monoclinic RbAgZrSeS2 in P21/m, No. 11 by r²SCAN+rVV10 → isochoric heat capacity (50 K) 54.0 J/(mol K), isochoric heat capacity (100 K) 99.0 J/(mol K), isochoric heat capacity (200 K) 132.0 J/(mol K), isochoric heat capacity (298 K) 141.0 J/(mol K), isochoric heat capacity (600 K) 147.6 J/(mol K), isochoric heat capacity (1000 K) 148.8 J/(mol K)
hexagonal ordered Ba0.25Ca0.75Te in P63/mmc, No. 194 by r²SCAN+rVV10 → isochoric heat capacity (50 K) 23.6 J/(mol K), isochoric heat capacity (100 K) 39.4 J/(mol K), isochoric heat capacity (200 K) 46.8 J/(mol K), isochoric heat capacity (298 K) 48.4 J/(mol K), isochoric heat capacity (600 K) 49.6 J/(mol K), isochoric heat capacity (1000 K) 49.8 J/(mol K)
tetragonal AgBiOTe in P4/nmm, No. 129 by DFT-r2SCAN → isochoric heat capacity (50 K) 48.4 J/(mol K), isochoric heat capacity (100 K) 72.0 J/(mol K), isochoric heat capacity (200 K) 89.2 J/(mol K), isochoric heat capacity (298 K) 94.4 J/(mol K), isochoric heat capacity (600 K) 98.4 J/(mol K), isochoric heat capacity (1000 K) 99.2 J/(mol K)
monoclinic MgBr2·2H2O in C2/m, No. 12 by r²SCAN+rVV10 → isochoric heat capacity (50 K) 44.1 J/(mol K), isochoric heat capacity (100 K) 84.6 J/(mol K), isochoric heat capacity (200 K) 126.9 J/(mol K), isochoric heat capacity (298 K) 148.5 J/(mol K), isochoric heat capacity (600 K) 172.8 J/(mol K), isochoric heat capacity (1000 K) 187.2 J/(mol K)
cubic TiFeRuSn in F-43m, No. 216 by DFT-r2SCAN → isochoric heat capacity (50 K) 15.6 J/(mol K), isochoric heat capacity (100 K) 52.4 J/(mol K), isochoric heat capacity (200 K) 83.2 J/(mol K), isochoric heat capacity (298 K) 92.0 J/(mol K), isochoric heat capacity (600 K) 97.6 J/(mol K), isochoric heat capacity (1000 K) 99.2 J/(mol K)
monoclinic CH3O3PSn in P21/c, No. 14 by r²SCAN+rVV10 → isochoric heat capacity (50 K) 28.8 J/(mol K), isochoric heat capacity (100 K) 58.5 J/(mol K), isochoric heat capacity (200 K) 95.4 J/(mol K), isochoric heat capacity (298 K) 119.7 J/(mol K), isochoric heat capacity (600 K) 163.8 J/(mol K), isochoric heat capacity (1000 K) 189.9 J/(mol K)
BaLa2PtO5 in P4/mbm by DFT-r2SCAN → isochoric heat capacity (50 K) 54.0 J/(mol K), isochoric heat capacity (100 K) 110.7 J/(mol K), isochoric heat capacity (200 K) 167.4 J/(mol K), isochoric heat capacity (298 K) 191.7 J/(mol K), isochoric heat capacity (600 K) 215.1 J/(mol K), isochoric heat capacity (1000 K) 220.5 J/(mol K)
tetragonal BaCo4Sb2O12 in I4/m, No. 87 by r²SCAN+U → isochoric heat capacity (50 K) 36 J/(mol K), isochoric heat capacity (100 K) 106 J/(mol K), isochoric heat capacity (200 K) 241 J/(mol K), isochoric heat capacity (298 K) 331 J/(mol K), isochoric heat capacity (600 K) 428 J/(mol K), isochoric heat capacity (1000 K) 456 J/(mol K)
trigonal Ba3Te2S in P-3m1, No. 164 by r²SCAN+rVV10 → isochoric heat capacity (50 K) 84.0 J/(mol K), isochoric heat capacity (100 K) 126.0 J/(mol K), isochoric heat capacity (200 K) 142.8 J/(mol K), isochoric heat capacity (298 K) 146.4 J/(mol K), isochoric heat capacity (600 K) 148.8 J/(mol K), isochoric heat capacity (1000 K) 149.4 J/(mol K)
monoclinic AgIrCl6 in C2, No. 5 by r²SCAN+rVV10 → isochoric heat capacity (50 K) 62.4 J/(mol K), isochoric heat capacity (100 K) 120.0 J/(mol K), isochoric heat capacity (200 K) 170.4 J/(mol K), isochoric heat capacity (298 K) 184.8 J/(mol K), isochoric heat capacity (600 K) 196.0 J/(mol K), isochoric heat capacity (1000 K) 198.4 J/(mol K)
tetragonal MgGa2Te4 in I-4, No. 82 by r²SCAN+rVV10 → isochoric heat capacity (50 K) 73.5 J/(mol K), isochoric heat capacity (100 K) 123.9 J/(mol K), isochoric heat capacity (200 K) 158.2 J/(mol K), isochoric heat capacity (298 K) 166.6 J/(mol K), isochoric heat capacity (600 K) 172.9 J/(mol K), isochoric heat capacity (1000 K) 173.6 J/(mol K)
BaSr5S6 in C2/m by r²SCAN+rVV10 → isochoric heat capacity (50 K) 90 J/(mol K), isochoric heat capacity (100 K) 198 J/(mol K), isochoric heat capacity (200 K) 266 J/(mol K), isochoric heat capacity (298 K) 283 J/(mol K), isochoric heat capacity (600 K) 295 J/(mol K), isochoric heat capacity (1000 K) 298 J/(mol K)
rhombohedral NaDyS2 in R-3m, No. 166 by DFT-r2SCAN → isochoric heat capacity (50 K) 24.8 J/(mol K), isochoric heat capacity (100 K) 59.2 J/(mol K), isochoric heat capacity (200 K) 86.0 J/(mol K), isochoric heat capacity (298 K) 93.2 J/(mol K), isochoric heat capacity (600 K) 98.0 J/(mol K), isochoric heat capacity (1000 K) 99.2 J/(mol K)
monoclinic K2Na3P3O10 in C2/c, No. 15 by DFT-r2SCAN → isochoric heat capacity (50 K) 72 J/(mol K), isochoric heat capacity (100 K) 167 J/(mol K), isochoric heat capacity (200 K) 265 J/(mol K), isochoric heat capacity (298 K) 319 J/(mol K), isochoric heat capacity (600 K) 396 J/(mol K), isochoric heat capacity (1000 K) 427 J/(mol K)
LaAu2(SO4)4 in C2/m by DFT-r2SCAN → isochoric heat capacity (50 K) 90 J/(mol K), isochoric heat capacity (100 K) 182 J/(mol K), isochoric heat capacity (200 K) 297 J/(mol K), isochoric heat capacity (298 K) 373 J/(mol K), isochoric heat capacity (600 K) 492 J/(mol K), isochoric heat capacity (1000 K) 540 J/(mol K)
kurgantaite SrCaB5O9Cl·H2O by DFT-r2SCAN → isochoric heat capacity (50 K) 44 J/(mol K), isochoric heat capacity (100 K) 110 J/(mol K), isochoric heat capacity (200 K) 204 J/(mol K), isochoric heat capacity (298 K) 274 J/(mol K), isochoric heat capacity (600 K) 392 J/(mol K), isochoric heat capacity (1000 K) 446 J/(mol K)
Ru2ZrSn in Fm-3m by DFT-r2SCAN → isochoric heat capacity (50 K) 20.0 J/(mol K), isochoric heat capacity (100 K) 60.0 J/(mol K), isochoric heat capacity (200 K) 86.8 J/(mol K), isochoric heat capacity (298 K) 93.6 J/(mol K), isochoric heat capacity (600 K) 98.4 J/(mol K), isochoric heat capacity (1000 K) 99.2 J/(mol K)
O1-NiO2 in P-3m1, No. 164 by r²SCAN+U+rVV10 → isochoric heat capacity (50 K) 3.3 J/(mol K), isochoric heat capacity (100 K) 10.8 J/(mol K), isochoric heat capacity (200 K) 31.8 J/(mol K), isochoric heat capacity (298 K) 48.0 J/(mol K), isochoric heat capacity (600 K) 66.3 J/(mol K), isochoric heat capacity (1000 K) 71.7 J/(mol K)
hexagonal Ta2V3Si in P63/mmc, No. 194 by DFT-r2SCAN → isochoric heat capacity (50 K) 30.0 J/(mol K), isochoric heat capacity (100 K) 79.2 J/(mol K), isochoric heat capacity (200 K) 122.4 J/(mol K), isochoric heat capacity (298 K) 136.2 J/(mol K), isochoric heat capacity (600 K) 145.8 J/(mol K), isochoric heat capacity (1000 K) 148.2 J/(mol K)
orthorhombic SrCaCoF7 in Pnma, No. 62 by r²SCAN+U → isochoric heat capacity (50 K) 45 J/(mol K), isochoric heat capacity (100 K) 111 J/(mol K), isochoric heat capacity (200 K) 186 J/(mol K), isochoric heat capacity (298 K) 215 J/(mol K), isochoric heat capacity (600 K) 240 J/(mol K), isochoric heat capacity (1000 K) 246 J/(mol K)
FeSi4P4 in P1 by DFT-r2SCAN → isochoric heat capacity (50 K) 12.6 J/(mol K), isochoric heat capacity (100 K) 60.3 J/(mol K), isochoric heat capacity (200 K) 141.3 J/(mol K), isochoric heat capacity (298 K) 179.1 J/(mol K), isochoric heat capacity (600 K) 211.5 J/(mol K), isochoric heat capacity (1000 K) 219.6 J/(mol K)
Ni2MnIn in Fm-3m by DFT-r2SCAN → isochoric heat capacity (50 K) 25.6 J/(mol K), isochoric heat capacity (100 K) 63.2 J/(mol K), isochoric heat capacity (200 K) 88.0 J/(mol K), isochoric heat capacity (298 K) 94.0 J/(mol K), isochoric heat capacity (600 K) 98.4 J/(mol K), isochoric heat capacity (1000 K) 99.2 J/(mol K)
Sc4Se5S in C2/m by DFT-r2SCAN → isochoric heat capacity (50 K) 69 J/(mol K), isochoric heat capacity (100 K) 157 J/(mol K), isochoric heat capacity (200 K) 218 J/(mol K), isochoric heat capacity (298 K) 234 J/(mol K), isochoric heat capacity (600 K) 246 J/(mol K), isochoric heat capacity (1000 K) 248 J/(mol K)
trigonal Ba3Cu2RuO9 in P-3m1, No. 164 by DFT-r2SCAN → isochoric heat capacity (50 K) 61 J/(mol K), isochoric heat capacity (100 K) 160 J/(mol K), isochoric heat capacity (200 K) 276 J/(mol K), isochoric heat capacity (298 K) 321 J/(mol K), isochoric heat capacity (600 K) 360 J/(mol K), isochoric heat capacity (1000 K) 369 J/(mol K)